- monoclinic InAsTe₃ (P2₁/m, no. 11): r2SCAN+rVV10 (remark: without scattering by electrons) BTE-calculated b-direction phonon thermal conductivity κ_ph at 300 K in r2SCAN 1.60 W/mK, κ_L along c at 300 K (r2SCAN-BTE) 0.48 W/mK, vdW-corrected r2SCAN phonon thermal conductivity κ_ph in the direction of best heat conduction at 300 K 1.6 W/mK